{"compound": "C15 CeOs2", "method": "r²SCAN", "mean atomic volume [Å³ per atom]": 18}
{"compound": "trigonal LaO2Tl", "space_group": "P-3m1", "method": "r2SCAN+rVV10", "mass per unit volume [g cm⁻³]": 8.15, "formation energy with respect to competing phases [meV per atom]": 17, "energy of cohesion [eV/atom]": 5.64}
{"compound": "trigonal CaMg2Sb2", "space_group": "P-3m1", "method": "GW (G0W0@PBE)", "calculated bandgap energy [eV]": 1.5}
{"compound": "rhombohedral Cd2P2Se6", "space_group": "R-3", "method": "a calculation of effective masses (r2SCAN on HSE06+D3's structure, without spin-orbit coupling)", "smallest principal effective mass of holes [m₀]": 0.71, "largest principal effective mass of holes [m₀]": 36.51, "VB1–VB2 splitting at the VBM [eV]": 0.41, "minimum CB to CB+1 separation ΔE_min around the CBM [eV]": 0.80, "smallest energy separation to the next band among states near the valence band maximum [eV]": 0.16, "magnitude of the exchange splitting of the conduction band edge [eV]": 0.00}
{"compound": "WZ AsGa", "method": "r²SCAN", "mass per unit volume [g cm⁻³]": 5.28, "formation energy with respect to competing phases [meV per atom]": 11, "energy of cohesion [eV/atom]": 3.30, "lab value": "AsGa (F-43m): cohesive energy = 3.26 eV per atom; AsGa (zincblende, F-43m): density = 5.32 g/cm³ (300 K)"}
{"compound": "B3 AlP", "system": "+1.6% uniaxial strain parallel to [001]", "method": "PBEsol", "isotropic Poisson ratio (VRH)": 0.271, "polycrystalline longitudinal sound velocity [km/s]": 7.899, "S-wave velocity of the polycrystalline material [km/s]": 4.426, "Debye temperature from elastic constants [K]": 535.5, "lab value": "unstrained AlP (F-43m): Debye temperature = 687 K (300 K)"}
{"compound": "Mo", "system": "(110) surface, 13.2 Å thick", "method": "MEAM (force field)", "surface energy [J m⁻²]": 2.8, "lab value": "Mo (bcc, Im-3m): mean surface energy = 2.2 J/m²"}
{"compound": "orthorhombic PbS2Sn", "space_group": "Pmn21", "method": "vdW-DF-cx", "ΔHf [eV/atom]": -0.5}
{"compound": "orthorhombic F8MnRu", "space_group": "C2221", "method": "r2SCAN+U", "mass per unit volume [g cm⁻³]": 3.29, "formation energy with respect to competing phases [meV per atom]": 85}
{"compound": "Ac3GaN", "space_group": "Pnma", "method": "r²SCAN", "mass per unit volume [g cm⁻³]": 8.63, "energy of cohesion [eV/atom]": 4.42, "density of states at the Fermi energy [per eV per atom]": 0.728}
{"compound": "rhombohedral CaFe3O6", "space_group": "R-3", "method": "r2SCAN+U", "largest site-resolved magnetic moment [μ_B]": 3.99, "saturation magnetisation μ_0M_s [T]": 0.11, "energy by which FM order is favored over the best competing order [meV per magnetic atom]": -79}
{"compound": "tetragonal C2NbTa", "space_group": "I41/amd", "method": "r²SCAN", "mass per unit volume [g cm⁻³]": 11.06, "formation energy with respect to competing phases [meV per atom]": 22, "energy of cohesion [eV/atom]": 8.07, "density of states at the Fermi energy [per eV per atom]": 0.32}
{"compound": "tetragonal Si5Sn", "space_group": "I-4m2", "system": "+3% (001) biaxial strain", "method": "PBEsol", "mean atomic volume [Å³ per atom]": 23}
{"compound": "InSn8", "space_group": "Imma", "method": "r2SCAN+rVV10 with independent particles and HSE06's gap", "high-frequency dielectric constant ε∞ in the independent-particle approximation": 17.85, "polarization anisotropy of the absorption onset [eV]": 0.20, "maximum theoretical power conversion efficiency (PCE) of a solar absorber layer 30 nm thick [%]": 11.3, "optical absorption coefficient α at 589 nm [per μm]": 45.36}
{"compound": "monoclinic S3Ti", "space_group": "P21/m", "system": "atomically thin sheet, layer count 3", "method": "PET-OMAD-S+D3(BJ) (machine-learned potential)", "cleavage energy [J m⁻²]": 0.7}
{"compound": "hexagonal Sb3SiTh5", "space_group": "P63/mcm", "method": "PBEsol", "direction-averaged CLTE (PBEsol, full QHA, T = 300 K) [ppm/K]": 9.1, "fraction of the positive thermal expansion canceled by negative-Grüneisen modes at 300 K (PBEsol) [%]": 0.0, "mean linear CTE mismatch vs 8 × 10⁻⁶/K (300–1000 K, PBEsol) [ppm/K]": 1.0}